Computed values

We ran r2SCAN meta-GGA on BaSn2Ge (Cmcm) and found that its cell volume V is 481.6 Å³, its number of formula units Z is 4 and its volume per atom is 30.10 Å³.
When CdCuLa₆ (P6̄) is calculated with r2SCAN meta-GGA, the cell volume V (8 atoms) is 250.4 Å³.
We ran r2SCAN+rVV10 on CuZn2AlS4 (I-42m) and found that its cell volume V (Z = 2) is 300.2 Å³ and its volume per atom is 18.76 Å³.
When Zn₂BeCaO₄ (I4̄2m) is calculated with r2SCAN+rVV10 (remark: doubtful: it relaxed to a cell whose proportions differ from the given one's by over 8%), the cell volume V (16 atoms) is 167.9 Å³ and the volume per atom is 10.49 Å³.